At the DFT-r2SCAN level, NbRh2Zn intermetallic [I4/mmm] (+5.4% shear strain between [001] and [110]) (remark: doubtful: two programs disagree under PBEsol) shows an optical extinction coefficient at a wavelength of 193 nm of 2.471.
According to DFT-r2SCAN, BaSrIr2O6 [P3m1] (remark: doubtful: two programs disagree under PBEsol) has an optical extinction coefficient at a wavelength of 193 nm of 1.579.
According to DFT-PBEsol, TaCsN2O8 [C2/m] has an optical extinction coefficient at a wavelength of 193 nm of 0.489.